First-principles data

Q: What does DFT (r2SCAN) give for ScIn3O3 in P3, #143?
A: The density is 6.31 g/cm³, the energy above competing phases is 74 meV/atom, the cohesive energy is 4.79 eV/atom and the states at Fermi level is 0.12 per eV per atom.

Q: What does GW (G0W0 from r2SCAN) give for Sr2Ru3O10 in P-1?
A: The quasiparticle weight at valence top is 0.67 and the quasiparticle weight at conduction bottom is 0.65.

Task: estimate the DFT (r2SCAN) result for Ta2V3Rh in P63/mmc, #194.
Answer: permittivity at 633 nm (ε1) 1.9 and permittivity at 633 nm (ε2) 33

Q: What does DFT (r2SCAN) give for BaSbAsO6 in P312, #149?
A: The vibrational free energy (50 K) is 72 meV/atom, the vibrational free energy (100 K) is 70 meV/atom, the vibrational free energy (200 K) is 61 meV/atom, the vibrational free energy (298 K) is 44 meV/atom, the vibrational free energy (600 K) is -40 meV/atom and the vibrational free energy (1000 K) is -207 meV/atom.

Task: estimate the r2SCAN+rVV10 shifted to the HSE06 gap result for Ca2Al2Se5 in P-3m1, #164.
Answer: calculated onset above band gap 1.17 eV, onset of direct absorption at 10 per μm 3.93 eV, direct absorption at 589 nm 0.19 per μm and efficiency of an ideal solar cell 0.5 μm thick by direct absorption 8.1 %

Task: estimate the r2SCAN+D4 result for Cd2Te3I2Br2 in P-3m1.
Answer: density 5.58 g/cm³ and energy above competing phases 47 meV/atom

Task: estimate the r2SCAN+rVV10 shifted to the HSE06 gap result for C21H19N3O4 in P1, #1.
Answer: refractive index at 589 nm (at 32° from c) 1.62, refractive index at 589 nm (at 32° from a) 1.86 and refractive index at 589 nm (at 43° from b) 2.03

Task: estimate the DFT (r2SCAN) result for a chemically disordered alloy of Ru0.25Ge0.75O2 in P42/mnm, #136.
Answer: mean sizes of spin moments in atomic spheres (Ru) 1.03 μB

Task: estimate the DFT (r2SCAN) result for layered LiNbO2 (at 300 kelvin).
Answer: cubic forces at classical thermal displacements percent of harmonic 12, four phonon percent of heat carrying phonons scattering 15 and tunnelling percent of conductivity 1

Q: What does rigid-ion Morse (force field) give for MgTiO3 in Pnma (on the lattice of MgSiO3)?
A: The lowest optical phonon at the zone centre (negative if imaginary) is 125.9 cm⁻¹.

Q: What does DFT (r2SCAN) give for HfZrNiS4 in Cm (+1% biaxial strain in the (001) plane)?
A: The lowest optical phonon at the zone centre (negative if imaginary) is 94.48 cm⁻¹.

Q: What does r2SCAN+rVV10 shifted to the HSE06 gap give for C9H13Cl3N2O in P-1, #2?
A: The refractive index at long wavelengths is 1.69, the electronic permittivity is 2.86, the refractive index at 589 nm is 1.73, the birefringence at long wavelengths is 0.328, the birefringence at 589 nm is 0.375 and the Abbe number is 24.

Q: What does DFT (r2SCAN) give for Ca4RuO6 in R-3c?
A: The volume is 12.7 Å³/atom.

Q: What does DFT (r2SCAN) give for Cu5Al6 in Immm?
A: The root-mean-square Fermi velocity is 8.95 10⁵ m/s.

Task: estimate the PET-OMat-S+D3(BJ) (machine-learned potential) result for Hf-site In in HfZr2SnSe8 in P-3m1, #164 (on 1 of 4 sublattice sites).
Answer: substitution energy 3.53 eV

Task: estimate the PBEsol+DMFT result for FePtNiSi3 in Pmm2, #25.
Answer: calculated band gap 0.00 eV

Task: estimate the r2SCAN+rVV10 and r2SCAN result for MgIn2Te4 in I-4, #82 (remark: signs depend on the cell's orientation).
Answer: piezoelectric strain coefficient (d14) 6.5 pC/N, piezoelectric strain coefficient (d15) 2.0 pC/N, piezoelectric strain coefficient (d31) 1.0 pC/N and piezoelectric strain coefficient (d36) 7.6 pC/N

Task: estimate the r2SCAN+rVV10 result for Y6Ir2Te3Se in C2/m, #12.
Answer: elastic constant (C11) 137 GPa, elastic constant (C12) 34.1 GPa, elastic constant (C13) 47.5 GPa, elastic constant (C22) 121 GPa, elastic constant (C23) 61.1 GPa and elastic constant (C33) 101 GPa

Q: What does DFT (r2SCAN) give for BaAuZn in P-6m2 (remark: metallic, and in good metals electrons carry most of the heat)?
A: The bulk over shear modulus is 4.01, the longitudinal sound speed is 2.71 km/s, the transverse sound speed is 1.17 km/s, the mean sound speed is 1.32 km/s, the Debye temperature is 130 K and the minimum lattice thermal conductivity is 0.31 W/(m K).

Q: What does DFT (r2SCAN) give for Rb2Al2Sb2O7 in P-3m1 (at 600 K)?
A: The lattice thermal conductivity is 1.6 W/(m K), the isotopically pure lattice thermal conductivity is 1.6 W/(m K), the lattice thermal conductivity in 100 nm grains is 1.4 W/(m K), the lattice thermal diffusivity is 0.74 mm²/s, the isochoric heat capacity is 2.10 MJ/(m³ K) and the heat capacity weighted anharmonic linewidth percent of frequency is 6.3.

Task: estimate the r2SCAN+rVV10 result for Ca5Bi2Se2S6 in P-3m1.
Answer: formation energy -1.80 eV/atom

Q: What does DFT (r2SCAN) give for ZrTaN3 in Pnma?
A: The formation energy is -1.45 eV/atom.

Q: What does DFT (r2SCAN) give for LaAgMo2O8 in P-3m1, #164?
A: The electron mass (in the ab plane) is 4.0 m_e and the electron mass (along c) is 6.3 m_e.

Task: estimate the DFT-PBEsol result for MgTiAu4 in Cmmm.
Answer: lowest optical phonon at the zone centre (negative if imaginary) 28.32 cm⁻¹

Task: estimate the DFT (LDA) result for CsMnBr3 in P63/mmc (remark: not the ground state).
Answer: largest spin moment on one atom 4.700 μB
Measurements on CsMnBr3 (P63/mmc) find an ordered moment of 3.5 μB (CsNiCl3 type, for Mn, 4.5 K).

Q: What does r2SCAN with spin–orbit coupling give for InVF3 in C2/m, #12?
A: The magnetic anisotropy energy is 0.014 meV per magnetic atom.

Task: estimate the DFT (r2SCAN) result for Sr2Zn2As3 in C2/m.
Answer: elastic constant (C46) -3.1 GPa

Task: estimate the hybrid DFT (HSE06) result for BaTi4Te8 in R-3m, #166.
Answer: sizes of the largest moments within atomic spheres (Ti) 0.83 μB

Task: estimate the DFT (r2SCAN) result for Mg3In5 in I4/mmm, #139.
Answer: width of hyperbolic range 0.00 eV and mean interband ε2 from 800 to 2500 nm 61

Q: What does r2SCAN+rVV10 give for Rb4CaU3S12 in Im-3m, #229?
A: The energy above hull is 62 meV/atom, the cohesive energy is 4.56 eV/atom, the density is 4.43 g/cm³ and the formation energy with spin-orbit coupling is -1.562 eV/atom.

Task: estimate the DFT (r2SCAN) result for a neutral N interstitial in CrNi14Cu in P4/mmm, #123 (32-atom cell, chemical potentials of the pure elements).
Answer: formation energy 0.54 eV

Task: estimate the DFT (r2SCAN) result for SrAu3Al4 in P4/mmm.
Answer: net magnetic moment 0.00 μB/atom